DFT results

According to r²SCAN+rVV10, Th₃Bi₄O₁₁I₂ (Cm) has a volume of the unit cell of 724.4 Å³ and a number of atoms in the cell of 40.

According to rVV10, TiHfTe₆ (Pm) has a conventional cell volume of 234.8 Å³, a number of formula units Z of 1 and a volume per atom of 29.35 Å³.

At the r²SCAN level, AgHfGe₂ (P4/nmm) shows a cell volume V (8 atoms) of 141.9 Å³.

At the PET-OMat-S (machine-learned potential) level, half-Heusler titanium cobalt antimonide (F4̄3m) shows a conventional cell volume of 204.5 Å³ and a number of atoms in the cell of 12.